Calculated properties

Formula; Space group; System; Functional; Remark; Result
Sn2WO5; #14; -; HSE06; -; calculated band gap 2.86 eV
HfSn2S2Se4; #8; -; HSE06+D3; -; volume 25.6 Å³ per atom
Fe3Al5O12; #12; -; r2SCAN+U; -; electron mass (along b) 9.3 m_e
cubic Y2O3(110)/sillenite Bi12SiO20(110) interface; -; -; r2SCAN+rVV10; -; "work of separation 1.30 J/m²; shortest distance across 2.17 Å; interface dipole -0.93 eV"
C18H4Br4N4S4; #2; -; PET-OMat-S+D3(BJ) (machine-learned potential); -; "shear modulus (Hill average) 9.28 GPa; Young's modulus (Hill average) 23.07 GPa; Poisson's ratio (Hill average) 0.243"
Sc2Pt3Sn; #164; -; r2SCAN; -; resistivity times mean free path along worst axis 17.7 ×10⁻¹⁶ Ω m²
zinc-blende indium phosphide; #216; P_In-P_In; r2SCAN; -; "metastable transition level above valence band (+2/+1) 0.89 eV; metastable transition level above valence band (+1/0) 0.84 eV; metastable transition level above valence band (-1/-2) 0.54 eV"
Cu2GeSiTe4; #42; -; r2SCAN+rVV10; -; "electrons per atom (filled shells, Te 5s) 1.8; band centre from the Fermi level (filled shells, Te 5s) -12.02 eV; electrons per atom (filled shells, Te 5p) 4.4; band centre from the Fermi level (filled shells, Te 5p) -3.63 eV"
BaMgH4; #63; -; r2SCAN; -; "electron mass (along b) 0.68 m_e; electron mass (along a) 0.83 m_e; electron mass (along c) 0.92 m_e"
BaCa2V2O8; R-3; -; r2SCAN; -; "bulk over shear modulus 2.19; longitudinal sound speed 5.83 km/s; transverse sound speed 3.10 km/s; mean sound speed 3.47 km/s; Debye temperature 432 K; minimum lattice thermal conductivity 1.2 W/(m K)"
Cs3Au2I; #12; C2/m-ordered; optB88-vdW; doubtful: it includes the strain energy of another functional's geometry; energy relative to the Immm order -1.245 meV/atom
indium(III) oxide; #206; diffusion of In-site Sc via In vacancies, bixbyite, triply negative; r2SCAN; -; "migration barrier (in all three dimensions) 2.23 eV; top of the highest hop in which the guest moves 2.14 eV"
Cs7Np3O6Cl12; #220; -; r2SCAN+rVV10; -; "magnetisation 0.057 T; spin polarisation at Fermi level 100 %"
Y5Ge4; C2/m; -; HSE06; -; density of states within about 0.4 eV of the Fermi level 0.461 states/eV per atom
LaTi2Mn3; #123; -; PBEsol; -; lowest optical phonon at the zone centre (negative if imaginary) 61.76 cm⁻¹
TaMnCoGa; #216; -; HSE06; -; "calculated least direct gap 1.42 eV; calculated band gap with spin-orbit coupling 1.01 eV; calculated least direct gap with spin-orbit coupling 1.31 eV"
Mg6CdAl; #123; -; PBEsol; -; energy of formation -0.03 eV per atom
lanthanum oxytelluride; #139; 600 K; r2SCAN; -; "median speed (heat carriers along the best direction) 1.8 km/s; median lifetime (heat carriers along the best direction) 4.4 ps"
KMo2O2Cl7; C2/c; -; HSE06; -; calculated band gap 2.63 eV
MnAl2; #65; -; r2SCAN; -; net moment 0.00 μB per atom
Cs2CaCd2S4; #12; -; PBEsol; -; calculated band gap 1.95 eV
Ca2Hf7O16; #148; point defect Nb_Hf, Wyckoff site 3a, x = 0, y = 0, z = 0; r2SCAN with HSE06 band edges; further charges may be stable; "unpaired electrons (charge +1) 0.00; unpaired electrons (charge 0) 1; unpaired electrons (charge -3) 0.00"
Sr3AlHO4; #140; -; r2SCAN; -; "elastic constant (C11) 142 GPa; elastic constant (C12) 56.5 GPa; elastic constant (C13) 61.3 GPa; elastic constant (C33) 209 GPa; elastic constant (C44) 71.7 GPa; elastic constant (C66) 59.8 GPa"
HfTiCr4; F-43m; -; r2SCAN; -; volume 13.9 Å³ per atom